GexZn1−xSe (x = 0.875) in Pnma, No. 62, random mixed crystal; r2SCAN+rVV10; average volume per atom: 24 Å³/atom
K2NiF4-type Ca2GeO4 in I4/mmm, interstitial O, in the growth that favours it most; r2SCAN with HSE06 band edges (remark: further charges may be stable); E_f(q = +2, EF = E_VBM): 1.71 eV; E_f(q = +1, EF = E_VBM): 1.43 eV; E_f(q = 0, EF = E_VBM): 2.24 eV; E_f(q = -1, EF = E_VBM): 5.06 eV; E_f(q = -2, EF = E_VBM): 7.73 eV
SrMg2Hf2O7 in I4/mmm; r2SCAN+D3(BJ) (remark: doubtful: it includes the strain energy of another functional's geometry); heat of formation: -3.4 eV per atom
Ba23Bi15NO64Sr in R3m, No. 160; r²SCAN; heat of formation: -1.9 eV per atom
Cd2NbO7Ta in Cm, No. 8; r²SCAN; electron band mass: 0.72 mₑ
MnPt2W in P4/mmm, No. 123; r²SCAN; imaginary part of the interband dielectric function at 0.5 eV: 55; imaginary part of the interband dielectric function at 0.75 eV: 54; imaginary part of the interband dielectric function at 1 eV: 44; imaginary part of the interband dielectric function at 1.25 eV: 38; imaginary part of the interband dielectric function at 1.5 eV: 38; imaginary part of the interband dielectric function at 2 eV: 28
Al5In2Sb7 in I-4m2, No. 119; r²SCAN (remark: without LO-TO splitting); highest optical phonon frequency at Γ: 332 cm^-1
AsCV2 MAX phase; r2SCAN+D4; heat of formation: -0.7 eV per atom
AuCl6I in P-1, No. 2; HSE; calculated energy band gap: 1.6 eV
CoPt5Bi in P4/mmm; r²SCAN; worst-axis ρ0λ: 25.1 ×10⁻¹⁶ Ω m²
CrF2Na5O8P2 in P-3, No. 147; r2SCAN+U shifted to the HSE06 gap; energy at which direct absorption first reaches 1 per micrometre: 5.62 eV; calculated excess of the optical onset over the energy gap: 0.37 eV; energy at which direct absorption first reaches 10 per micrometre: 5.92 eV; α_direct at λ = 589 nm: 0.00 per μm; ideal solar conversion efficiency of a 0.5 micron thick PV cell without phonon-assisted absorption: 0.0 %
Bi(0001) [R-3m] on top of RbHoS2(10-14) [R-3m]; r2SCAN+rVV10; minimum atom–atom distance between film and substrate: 3.50 Å; interfacial dipole: 0.56 eV
HfP4ScY2 in P2/m, No. 10; r²SCAN; Fermi-level DOS including spin-orbit effects: 0.20 per eV per atom; E_coh with spin-orbit coupling: 5.69 eV per atom
ZnGa2SnP4 in I-42m; Boltzmann equation in r2SCAN+rVV10; r2SCAN BTE coherent share of κ_lat at 300 K: 0.15 %; ratio of maximum to minimum directional lattice thermal conductivity at 300 K from the Boltzmann transport equation with the r2SCAN functional: 1.05; lattice thermal conductivity along the least conductive direction at 300 K (BTE, r2SCAN): 50.66 W m-1 K-1; mean relative phonon linewidth at 300 K (BTE, r2SCAN): 0.36 %; average κ_lat (r2SCAN+vdW, 300 K): 52.4 W m-1 K-1
Ir3Zn5 in I4/mmm; r²SCAN; worst-axis ρ0λ: 17.0 ×10⁻¹⁶ Ω m²
Cl4LiNi in P-1, No. 2; HSE; calculated energy band gap: 1.5 eV